First-principles data

The (100) surface of lautite (CuAsS) in Pnma (ending in CuS over As) was studied in DFT-r2SCAN, where its tensile surface stress averaged over directions equals -0.5 N/m.
a NaPb$_2$IO$_6$(100) slab in P2$_1$/c, monoclinic (top layer half a plane of Na, then O) was studied in DFT-r2SCAN, where its tensile surface stress averaged over directions equals 0.5 N/m.
a Ho$_2$Ni$_2$Pb(110) slab in Cmmm, orthorhombic (top layer Ho, then Ni) was studied in DFT-r2SCAN, where its tensile surface stress averaged over directions equals 1.5 N/m.
Within DFT-r2SCAN, tetragonal DyPt2Ge2(100) surface in P4/nmm, #129 (top layer DyPt2Ge2, then DyPt2Ge2) is found to have a tensile surface stress averaged over directions of 2.1 N/m.
a Sc$_3$MgIn$_4$(114) slab in I4/mmm, tetragonal (top layer Sc$_3$MgIn$_4$, then Sc$_3$MgIn$_4$) was studied in DFT-r2SCAN, where its tensile surface stress averaged over directions equals 1.2 N/m.
a Ru$_2$MnSn(111) slab in Fm-3m, cubic (top layer half a plane of Mn, then Ru) was studied in DFT-r2SCAN, where its tensile surface stress averaged over directions equals 0.4 N/m.
Within DFT-r2SCAN, a Mg$_3$RhPd$_2$(110) slab in P4/mmm, tetragonal (top layer Mg$_3$RhPd$_2$, then Mg$_3$RhPd$_2$) is found to have a tensile surface stress averaged over directions of 1.2 N/m.
The (001) surface of ErBi2O4Br in P4/mmm (ending in half a plane of Br over Bi) was studied in DFT-r2SCAN (remark: 4f levels left out), where its tensile surface stress averaged over directions equals 0.3 N/m.
Within DFT-r2SCAN, a BiCuOSe(101) slab in P4/nmm, tetragonal (top layer Bi, then CuO) is found to have a tensile surface stress averaged over directions of 0.4 N/m.
Within DFT-r2SCAN, a B2 ZrPt(110) slab (top layer ZrPt, then ZrPt) is found to have a tensile surface stress averaged over directions of 4.5 N/m.
a RbNTeO$_3$F$_4$(010) slab in P-1, triclinic (top layer F, then F and O) was studied in DFT-r2SCAN, where its tensile surface stress averaged over directions equals -0.1 N/m.
The (101) face of cuprostibite (Cu$_2$Sb) (top layer Cu, then Cu and Sb) was studied in DFT-r2SCAN, where its tensile surface stress averaged over directions equals -0.6 N/m.
Within DFT-r2SCAN, a SrMg$_4$Pd(101) slab in Pmma, orthorhombic (top layer half a plane of Mg, then Sr) is found to have a tensile surface stress averaged over directions of 0.5 N/m.
Within DFT-r2SCAN, tetragonal NdFe2Si2(101) surface in I4/mmm, #139 (top layer a half-occupied layer of Nd, then Fe) is found to have a tensile surface stress averaged over directions of 0.2 N/m.
a ZrCrP(001) slab in Pnma, orthorhombic (top layer Zr, then P) was studied in DFT-r2SCAN, where its tensile surface stress averaged over directions equals 1.0 N/m.
Within DFT-r2SCAN, a Ti$_3$AlN(010) slab in Cmcm, orthorhombic (top layer half a plane of Al, then 2 Ti) is found to have a tensile surface stress averaged over directions of 3.2 N/m.
Within DFT-r2SCAN, a Ba$_2$SrO$_3$(010) slab in Fddd, orthorhombic (top layer Ba$_2$SrO$_3$, then Ba$_2$SrO$_3$) is found to have a tensile surface stress averaged over directions of 1.5 N/m.
Within DFT-r2SCAN, a Ti$_5$MoC$_6$(131) slab in C2/m, monoclinic (top layer Ti$_5$MoC$_6$, then Ti$_5$MoC$_6$) is found to have a tensile surface stress averaged over directions of 3.3 N/m.
Within r2SCAN+rVV10, a Nb$_2$Se$_9$(01-1) slab in P-1, triclinic (top layer 3 Se, then 2 Se) is found to have a tensile surface stress averaged over directions of 0.0 N/m.
a BaSrAg$_3$(021) slab in Cmcm, orthorhombic (top layer BaAg, then Ag) was studied in DFT-r2SCAN, where its tensile surface stress averaged over directions equals 0.1 N/m.
an Y$_2$PtSi$_3$(10-10) slab in P6/mmm, hexagonal (top layer half a plane of Y, then 2 Si) was studied in DFT-r2SCAN, where its tensile surface stress averaged over directions equals 0.9 N/m.
Within DFT-r2SCAN, a Tm$_2$Au$_2$In(201) slab in P4/mbm, tetragonal (top layer Au, then Tm) is found to have a tensile surface stress averaged over directions of 0.8 N/m.
a KMo$_2$O$_2$Cl$_7$(010) slab in C2/c, monoclinic (top layer Cl (out of KCl$_3$), then O$_2$Cl$_2$, 2 Mo, 2 Cl, KCl$_2$ (out of KCl$_3$) and KCl$_3$) was studied in r2SCAN+U+rVV10, where its tensile surface stress averaged over directions equals 0.0 N/m.
Within DFT-r2SCAN, a LaCF(010) slab in C2/m, monoclinic (top layer LaCF, then LaCF) is found to have a tensile surface stress averaged over directions of 0.4 N/m.